Computed values

| crystal | space group | functional | remark | result |
|---|---|---|---|---|
| Ru2TiGe | Fm-3m | r²SCAN with spin–orbit coupling | The undoped crystal's own electrons and holes change the coefficient by 10 μV/K or more up to 10¹⁹ per cm³ at 300 K, up to 10¹⁹ at 600 K and up to 10²⁰ at 900 K, and the second set's often at heavier doping and lower temperature too. Those values hang on the gap, and on giving electrons and holes the same relaxation time. HSE06 gives these bands a gap of 0.69 eV | undoped conductivity over relaxation time (300 K) 0.64 ×10¹⁸ per Ω m s; undoped conductivity over relaxation time (600 K) 3.3 ×10¹⁸ per Ω m s; undoped conductivity over relaxation time (900 K) 8.0 ×10¹⁸ per Ω m s |
| Ge7Si9 | P1 | r²SCAN with spin–orbit coupling | The undoped crystal's own electrons and holes change the coefficient by 10 μV/K or more up to 10¹⁹ per cm³ at 900 K, and the second set's often at heavier doping and lower temperature too. Those values hang on the gap, and on giving electrons and holes the same relaxation time. r2SCAN usually makes a gap too narrow. HSE06 gives these bands a gap of 1.00 eV | undoped conductivity over relaxation time (600 K) 0.012 ×10¹⁸ per Ω m s; undoped conductivity over relaxation time (900 K) 0.22 ×10¹⁸ per Ω m s |
| Hf2ZnSrN4 | No. 63 | HSE06 with spin–orbit coupling | - | undoped conductivity over relaxation time (a, 900 K) 0.00065 ×10¹⁸ per Ω m s; undoped conductivity over relaxation time (b, 900 K) 0.00023 ×10¹⁸ per Ω m s; undoped conductivity over relaxation time (c, 900 K) 0.00022 ×10¹⁸ per Ω m s |
| ordered BeSn0.5Si0.5P2 | No. 82 | HSE06 with spin–orbit coupling | - | undoped conductivity over relaxation time (900 K) 0.00027 ×10¹⁸ per Ω m s |
| InTeSe3 | No. 11 | r²SCAN with spin–orbit coupling | The undoped crystal's own electrons and holes change the coefficient by 10 μV/K or more up to 10²¹ per cm³ at 300 K, up to 10²¹ at 600 K and up to 10²¹ at 900 K, and the second set's often at heavier doping and lower temperature too. Those values hang on the overlap, and on giving electrons and holes the same relaxation time. r2SCAN can close a real gap. HSE06 gives these bands no gap | undoped conductivity over relaxation time (best conducting, 300 K) 73 ×10¹⁸ per Ω m s; undoped conductivity over relaxation time (best conducting, 600 K) 74 ×10¹⁸ per Ω m s; undoped conductivity over relaxation time (best conducting, 900 K) 76 ×10¹⁸ per Ω m s; undoped conductivity over relaxation time (second, 300 K) 15 ×10¹⁸ per Ω m s; undoped conductivity over relaxation time (second, 600 K) 16 ×10¹⁸ per Ω m s; undoped conductivity over relaxation time (second, 900 K) 16 ×10¹⁸ per Ω m s |
| Sc2CaTe4 | No. 10 | HSE06 with spin–orbit coupling | - | undoped conductivity over relaxation time (best conducting, 300 K) 4.7e-05 ×10¹⁸ per Ω m s; undoped conductivity over relaxation time (best conducting, 600 K) 0.026 ×10¹⁸ per Ω m s; undoped conductivity over relaxation time (best conducting, 900 K) 0.29 ×10¹⁸ per Ω m s; undoped conductivity over relaxation time (second, 300 K) 4e-05 ×10¹⁸ per Ω m s; undoped conductivity over relaxation time (second, 600 K) 0.022 ×10¹⁸ per Ω m s; undoped conductivity over relaxation time (second, 900 K) 0.24 ×10¹⁸ per Ω m s |
| PbSe3 | No. 11 | HSE06 with spin–orbit coupling | - | undoped conductivity over relaxation time (300 K) 0.0019 ×10¹⁸ per Ω m s; undoped conductivity over relaxation time (600 K) 0.24 ×10¹⁸ per Ω m s; undoped conductivity over relaxation time (900 K) 1.5 ×10¹⁸ per Ω m s |
| Sc7CoBr12 | No. 148 | r²SCAN with spin–orbit coupling | The undoped crystal's own electrons and holes change the coefficient by 10 μV/K or more up to 10¹⁹ per cm³ at 300 K, up to 10²¹ at 600 K and up to 10²¹ at 900 K, and the second set's often at heavier doping and lower temperature too. Those values hang on the gap, and on giving electrons and holes the same relaxation time. r2SCAN usually makes a gap too narrow. HSE06 gives these bands a gap of 0.64 eV | undoped conductivity over relaxation time (300 K) 0.11 ×10¹⁸ per Ω m s; undoped conductivity over relaxation time (600 K) 1.1 ×10¹⁸ per Ω m s; undoped conductivity over relaxation time (900 K) 2.3 ×10¹⁸ per Ω m s |
| osmium disilicide | No. 12 | HSE06 with spin–orbit coupling | - | undoped conductivity over relaxation time (third, 300 K) 0.018 ×10¹⁸ per Ω m s; undoped conductivity over relaxation time (third, 600 K) 0.50 ×10¹⁸ per Ω m s; undoped conductivity over relaxation time (third, 900 K) 1.8 ×10¹⁸ per Ω m s |
| InHg2AgTe4 | No. 121 | r²SCAN with spin–orbit coupling | The undoped crystal's own electrons and holes change the coefficient by 10 μV/K or more up to 10¹⁹ per cm³ at 300 K, up to 10¹⁹ at 600 K and up to 10²⁰ at 900 K, and the second set's often at heavier doping and lower temperature too. Those values, of which some even have their sign reversed, hang on the gap, and on giving electrons and holes the same relaxation time. r2SCAN usually makes a gap too narrow. HSE06 gives these bands a gap of 0.25 eV | undoped conductivity over relaxation time (300 K) 0.43 ×10¹⁸ per Ω m s; undoped conductivity over relaxation time (600 K) 1.2 ×10¹⁸ per Ω m s; undoped conductivity over relaxation time (900 K) 2.2 ×10¹⁸ per Ω m s |
| Ag8SF6 | No. 148 | HSE06 with spin–orbit coupling | - | undoped conductivity over relaxation time (a, 600 K) 0.00023 ×10¹⁸ per Ω m s; undoped conductivity over relaxation time (a, 900 K) 0.014 ×10¹⁸ per Ω m s; undoped conductivity over relaxation time (c, 600 K) 0.00025 ×10¹⁸ per Ω m s; undoped conductivity over relaxation time (c, 900 K) 0.015 ×10¹⁸ per Ω m s |
| IrNdSi3 | No. 107 | r²SCAN with spin–orbit coupling | The undoped crystal's own electrons and holes change the coefficient by 10 μV/K or more up to 10²¹ per cm³ at 300 K, up to 10²¹ at 600 K and up to 10²¹ at 900 K, and the second set's often at heavier doping and lower temperature too. Those values hang on the overlap, and on giving electrons and holes the same relaxation time. In the DFT code and without spin-orbit coupling, HSE06 gives these bands no gap | undoped conductivity over relaxation time (a, 300 K) 330 ×10¹⁸ per Ω m s; undoped conductivity over relaxation time (a, 600 K) 330 ×10¹⁸ per Ω m s; undoped conductivity over relaxation time (a, 900 K) 340 ×10¹⁸ per Ω m s; undoped conductivity over relaxation time (c, 300 K) 310 ×10¹⁸ per Ω m s; undoped conductivity over relaxation time (c, 600 K) 310 ×10¹⁸ per Ω m s; undoped conductivity over relaxation time (c, 900 K) 310 ×10¹⁸ per Ω m s |